Computed values

orthorhombic CdLi2SiO4 [Pmn2_1] | r2SCAN meta-GGA (remark: signs depend on the cell's orientation) | Pockels coefficient (r33) 1.30 pm/V | Pockels coefficient (r23) -0.82 pm/V | Pockels coefficient (r13) -0.60 pm/V | Pockels coefficient (r42) -0.54 pm/V | Pockels coefficient (r51) -0.10 pm/V
t-Se | r2SCAN and r2SCAN+rVV10 (remark: signs depend on the cell's orientation) | Pockels coefficient (r11) -11.3 pm/V | Pockels coefficient (r41) 0.02 pm/V
SrBi2Nb2O9 [Cmc21] | r2SCAN meta-GGA (remark: signs depend on the cell's orientation) | Pockels coefficient (r33) 21.8 pm/V | Pockels coefficient (r23) 15.9 pm/V | Pockels coefficient (r42) 15.5 pm/V | Pockels coefficient (r51) 13.0 pm/V | Pockels coefficient (r13) 5.26 pm/V
trigonal Li2GeF6 [P321] | r2SCAN meta-GGA (remark: signs depend on the cell's orientation) | Pockels coefficient (r11) 0.10 pm/V | Pockels coefficient (r41) -0.08 pm/V
hexagonal MoS2 [P-6m2] | r2SCAN and r2SCAN+rVV10 (remark: signs depend on the cell's orientation) | Pockels coefficient (r22) -0.03 pm/V
monoclinic ZnTlPO4 [P2_1] | r2SCAN meta-GGA (remark: signs depend on the cell's orientation) | Pockels coefficient (r22) -1.91 pm/V | Pockels coefficient (r43) 1.30 pm/V | Pockels coefficient (r32) 1.15 pm/V | Pockels coefficient (r41) 0.61 pm/V | Pockels coefficient (r12) 0.57 pm/V | Pockels coefficient (r52) -0.46 pm/V
tetragonal GaMg2CuS4 [I-42m] | r2SCAN meta-GGA (remark: signs depend on the cell's orientation) | Pockels coefficient (r63) 0.60 pm/V | Pockels coefficient (r41) -0.31 pm/V
rhombohedral ordered Ga0.5Al0.5As0.5P0.5 [R3m] | r2SCAN meta-GGA (remark: signs depend on the cell's orientation) | Pockels coefficient (r22) -1.22 pm/V | Pockels coefficient (r33) 1.08 pm/V | Pockels coefficient (r13) -1.04 pm/V | Pockels coefficient (r51) -0.95 pm/V
Cd2ZnSe2S [Cmc21] | r2SCAN and r2SCAN+rVV10 (remark: signs depend on the cell's orientation) | Pockels coefficient (r33) 2.83 pm/V | Pockels coefficient (r23) -1.61 pm/V | Pockels coefficient (r13) -1.52 pm/V | Pockels coefficient (r42) -1.47 pm/V | Pockels coefficient (r51) -1.34 pm/V
BaGa4Se7 [Pc] | r2SCAN and r2SCAN+rVV10 (remark: signs depend on the cell's orientation) | Pockels coefficient (r11) 1.74 pm/V | Pockels coefficient (r31) -1.44 pm/V | Pockels coefficient (r62) -1.06 pm/V | Pockels coefficient (r21) -1.00 pm/V